Calculated properties

Within DFT-r2SCAN, Hf6Sn2B (P-62m) is found to have a CIE L* of 79, a CIELAB a* of -3, a CIELAB b* (+ yellow, − blue) of 11 and a chroma (C*ab) of 12.

Within r2SCAN shifted to the HSE06 gap, CaSrSi (Pnma) is found to have a calculated absorption edge offset above Eg of 0.04 eV, an E_onset (direct absorption, α = 10/μm) of 1.70 eV, an α_direct at λ = 589 nm of 50 per μm and a photovoltaic efficiency limit of a 0.5 μm film from direct optical transitions of 26.5 %.

Within r2SCAN with spin–orbit coupling, AgPd2Mn (P4/mmm) is found to have a magnetocrystalline anisotropy K of -0.21 MJ/m³, a magnetocrystalline anisotropy energy of -0.081 meV per magnetic atom and a magnetization due to electron spin of 0.87 T.

Zr3Zn2Al (Cmmm) was studied in DFT-r2SCAN, where its density of states at the Fermi energy equals 0.56 per eV per atom.

olivine-type GdNaGeO4 was studied in DFT-r2SCAN, where its hull distance equals 0.0 meV atom⁻¹, its energy of cohesion equals 5.54 eV per atom and its calculated density equals 5.28 g cm⁻³.

Ca4OCl6 (P6_3mc) was studied in r2SCAN shifted to the HSE06 gap, where its E_onset (direct absorption, α = 1/μm) equals 6.90 eV, its calculated absorption edge offset above Eg equals 0.11 eV, its E_onset (direct absorption, α = 10/μm) equals 7.05 eV, its α_direct at λ = 589 nm equals 0.00 per μm and its photovoltaic efficiency limit of a 0.5 μm film from direct optical transitions equals 0.0 %.

Within DFT-r2SCAN, CsSbS2O8 (P2_12_12_1) is found to have a Pugh ratio (K/G) of 1.77, a longitudinal acoustic velocity of 3.17 km s⁻¹, a transverse elastic wave velocity vt of 1.80 km s⁻¹, an average elastic wave velocity vm of 2.00 km s⁻¹, a θ_Debye of 237 K and a κL,min of 0.60 W/m·K.

Within DFT-r2SCAN, Nb3TiSr4O12 (Im-3m) is found to have a modulus of elasticity in shear of 98 GPa and an E-modulus of 250 GPa.

Rb2Sc2In2O7 (P-31m) was studied in DFT-r2SCAN, where its ΔHf equals -2.52 eV per atom.

Within revPBE0, Ga3B2P5 (Imm2) (same cell size and shape as Ga3B2As5) is found to have a calculated lowest direct band-gap energy E_dir of 2.565 eV.

TaNa3SeS3 (R3m) was studied in r2SCAN+rVV10, where its in-plane (ab) hole effective mass equals 9.2 m_0 and its hole effective mass along the c axis equals 12 m_0.

Within DFT-r2SCAN, TiBaSeS2 (C222_1) is found to have a CIE L* of 63, a CIELAB a* of 1, a CIELAB b* (+ yellow, − blue) of 4 and a chroma (C*ab) of 5.